First-principles data

Within vdW-DF-cx, cubic AlIrLiTa in F-43m is found to have a unit cell volume (Z = 4) of 231.0 Å³.

tetragonal AuRu₅ in P4/mmm was studied in vdW-DF-cx, where its volume of the conventional unit cell (6 atoms) equals 85.11 Å³.

Within HSE06, monoclinic Al₅Cu₃Ir₂ in C2/m is found to have a unit cell volume (Z = 2) of 289.5 Å³.

Within r2SCAN+U, rhombohedral Ba₄Mn₃MoO₁₂ in R3m is found to have a conventional cell volume (hexagonal axes, 60 atoms) of 824.4 Å³.

VZr2S3Se3 in R3 was studied in rev-vdW-DF2, where its unit cell volume (hexagonal axes, Z = 3) equals 591.4 Å³.

Within r²SCAN, orthorhombic Ga₅NiPdSr in Imm2 is found to have a unit cell volume (Z = 2) of 288.0 Å³.

Within PBEsol, orthorhombic CuMg₂Sr in Cmcm is found to have a unit cell volume (Z = 4) of 390.7 Å³.

Within r2SCAN+rVV10, orthorhombic BiLa₂Pb in Cmcm is found to have a volume of the conventional unit cell of 558.1 Å³ and a number of formula units Z of 4.

Within CHGNet 0.3.0 (machine-learned potential), orthorhombic O₂Te in Ima2 is found to have a cell volume of 403.0 Å³, a number of formula units Z of 8 and a volume per atom of 16.79 Å³.

Within MACE-MPA-0 (machine-learned potential), BaSrH3NO6 in P-6 is found to have a unit cell volume (Z = 1) of 153.9 Å³.

TcBe8Al3 in P3m1 was studied in r²SCAN, where its unit cell volume equals 119.5 Å³ and its number of formula units Z equals 1.

Within MACE-MPA-0 (machine-learned potential), monoclinic N₄OSTi₄ in Cm is found to have a volume of the unit cell (20 atoms) of 355.3 Å³ and a volume per atom of 17.76 Å³.

Within SOGGA, triclinic AgBr₆Sr in P-1 is found to have a volume of the conventional unit cell (8 atoms) of 271.4 Å³.

monoclinic NiS₃SbTl in P2₁/m was studied in r2SCAN+rVV10, where its unit cell volume equals 299.8 Å³ and its number of atoms in the cell equals 12.

Within LDA, monoclinic As₅GaIn₅N in Cm is found to have a unit cell volume (Z = 2) of 587.6 Å³.

Within r2SCAN+rVV10, monoclinic AmP₂S₇Tl₂ in C2/m is found to have a unit cell volume (48 atoms) of 1187 Å³ and a volume per atom of 24.72 Å³.

full-Heusler AlRu₂Ta was studied in BEEF-vdW, where its unit cell volume equals 237.5 Å³ and its number of formula units Z equals 4.

Within PBE, zircon-type CrO₄Tb is found to have a cell volume V of 326.9 Å³ and a number of atoms in the cell of 24.

InGa3AsBi3 in Amm2 was studied in PET-OMat-S (machine-learned potential), where its volume of the unit cell (Z = 2) equals 522.3 Å³ and its volume per atom equals 32.64 Å³.

Within r²SCAN, BaPd2O4 in I41/a is found to have a cell volume V (28 atoms) of 408.5 Å³ and a volume per atom of 14.59 Å³.

monoclinic SSn₂Te₃ in Cm was studied in HSE06+D3(BJ), where its cell volume (12 atoms) equals 394.1 Å³ and its volume per atom equals 32.84 Å³.

monoclinic Cd₈S₇Se in P2/m was studied in r²SCAN, where its cell volume V (16 atoms) equals 330.8 Å³.

Within r²SCAN, cubic BrTl in F-43m is found to have a cell volume V (Z = 4) of 408.5 Å³.

cubic Co₄NbNi in F-43m was studied in PBEsol, where its volume of the unit cell equals 275.3 Å³ and its number of formula units Z equals 4.

trigonal Ga₆Hf₁₀N in P-31m was studied in PBEsol, where its volume of the unit cell (17 atoms) equals 302.5 Å³.

hexagonal MoRu₅ in P-62m was studied in PBEsol, where its unit-cell volume equals 81.80 Å³ and its number of formula units Z equals 1.

Within r²SCAN, orthorhombic BaCoN in Pnma is found to have a volume of the unit cell (Z = 12) of 731.2 Å³.

hexagonal GaRhU in P-62m was studied in PET-OMat-S (machine-learned potential), where its cell volume equals 167.9 Å³, its number of atoms in the cell equals 9 and its volume per atom equals 18.66 Å³.

triclinic Ge₃PbSi₂ in P1 was studied in PET-OMat-S (machine-learned potential), where its unit-cell volume (6 atoms) equals 151.0 Å³.

tetragonal CaS₂Sr in P4/mmm was studied in LDA, where its conventional cell volume (4 atoms) equals 95.00 Å³ and its volume per atom equals 23.75 Å³.

Tl2MnCl6 in Fm-3m was studied in PBE, where its conventional cell volume equals 989.6 Å³ and its number of atoms in the cell equals 36.

tetragonal O₂SeSrZr in P4mm was studied in r²SCAN, where its unit cell volume (Z = 1) equals 97.88 Å³.